Calculated properties

Q: What does rVV10 give for MoF6 (space group #148)?
A: The unit-cell volume (hexagonal axes, Z = 3) is 294.5 Å³ and the volume per atom is 14.02 Å³.

Q: What does DFT (r2SCAN) give for NaSnP (space group #186)?
A: The unit-cell volume (6 atoms) is 153.4 Å³ and the volume per atom is 25.56 Å³.

Q: What does DFT (r2SCAN) give for TlSrO2Cl (space group P21/m)?
A: The unit-cell volume is 236.1 Å³, the number of formula units Z is 2 and the volume per atom is 23.61 Å³.

Task: estimate the r²SCAN+D3(BJ)-ATM result for BaCaCuO3 (space group C2/m).
Answer: unit-cell volume 346.5 Å³ and number of atoms in the cell 24

Q: What does DFT (r2SCAN) give for Na2AlBS4 (space group #5)?
A: The unit-cell volume (Z = 2) is 311.0 Å³.

Q: What does DFT (PBEsol) give for Zr2Si (space group #140)?
A: The unit-cell volume (12 atoms) is 226.6 Å³.

Q: What does MACE-MPA-0 (machine-learned potential) give for ordered Mg0.5Zn0.5O (space group #26)?
A: The unit-cell volume (8 atoms) is 97.93 Å³.

Q: What does DFT (PBE) give for Ta2Si3C2Ge3 (space group #160)?
A: The unit-cell volume (hexagonal axes) is 484.2 Å³, the number of atoms in the cell is 30 and the volume per atom is 16.14 Å³.

Q: What does DFT (r2SCAN) give for Ba2V5SbAs4 (space group #87)?
A: The unit-cell volume (48 atoms) is 1173 Å³ and the volume per atom is 24.43 Å³.

Q: What does DFT (PBEsol) give for YSc2WHf3N8 (space group #12)?
A: The unit-cell volume is 362.4 Å³, the number of formula units Z is 2 and the volume per atom is 12.08 Å³.

Task: estimate the DFT (PBEsol) result for Ca2MgTe3 (space group Cc).
Answer: unit-cell volume 948.4 Å³, number of formula units Z 4 and volume per atom 39.52 Å³

Q: What does r²SCAN+U give for ZnCrF4 (space group #2)?
A: The unit-cell volume (Z = 2) is 169.2 Å³.